We ran r2SCAN on the (112̄0) surface plane of Al₃Cu₃Ir₂ (space group P3m1) (4.2 Å film) and found that its surface energy is 1.69 J/m².
When the (011̄8) surface plane of SrAl₂O₇B₂ (space group R3̄c) is calculated with r2SCAN, the surface energy is 0.84 J/m².